Simulation summary

tetragonal TiCu2 in P4/nmm by LDA -> unit-cell volume (Z = 2) 75.77 Å³
hexagonal ScIr2Al3 in P6/mmm by LAK -> conventional cell volume (Z = 1) 98.52 Å³, volume per atom 16.42 Å³